{"compound": "SSb4SeTe4", "space_group": "Pm", "method": "HSE06+D3", "unit cell volume [Å³]": 304.4, "number of formula units Z": 1}
{"compound": "Bi2Ge4LiMn6", "space_group": "P6/mmm", "method": "r²SCAN", "volume of the unit cell (Z = 1) [Å³]": 239.1}
{"compound": "pyrochlore indium digermanate", "method": "LDA", "unit cell volume (Z = 8) [Å³]": 904.9}
{"compound": "Zr2V2WMo", "space_group": "C2/m", "method": "GGA-PBE", "conventional cell volume [Å³]": 210.4, "number of atoms in the cell": 12}